First-principles data

Bi2Sb2Se3Te3 (Imm2, orthorhombic) by r²SCAN → unit cell volume 605.5 Å³, number of formula units Z 2
Sr3Al3Ge2NbO14 (P321, trigonal) by HSE06 → unit cell volume (Z = 1) 303.2 Å³
MnPd4 (I4/mmm, tetragonal) by PBE → unit cell volume 151.9 Å³, number of atoms in the cell 10, volume per atom 15.19 Å³
L21 Cu2MnIn by HSE06 → unit cell volume 247.4 Å³, number of formula units Z 4
CaMg5ZnCu (C2/c, monoclinic) by MACE-MPA-0 (machine-learned potential) → unit cell volume (Z = 4) 723.7 Å³
RbFeZnAs2 (I-4m2, tetragonal) by HSE06 → unit cell volume (10 atoms) 245.1 Å³
Mn5PdS8 (F-43m) by r²SCAN → unit cell volume 1021 Å³, number of formula units Z 4, volume per atom 18.24 Å³
CeIr3 (Pm-3m, cubic) by PBE → unit cell volume 67.96 Å³, number of atoms in the cell 4, volume per atom 16.99 Å³